First-principles data

the Bethe-Salpeter equation for an X-ray absorption spectrum (on r2SCAN's bands) predicts that BeSO₄ (I4̄) has a Be K-edge XANES first-peak cross section (BSE) of 20.2 Mb.